DFT results

rev-vdW-DF2 gives trigonal W2TiMoTe8 (space group No. 156) a cell volume V (Z = 1) of 312.1 Å³ and a volume per atom of 26.00 Å³.

PET-OMat-S (machine-learned potential) predicts that tetragonal BST 50/50 (space group No. 107) has a unit cell volume of 258.6 Å³, a number of atoms in the cell of 20 and a volume per atom of 12.93 Å³.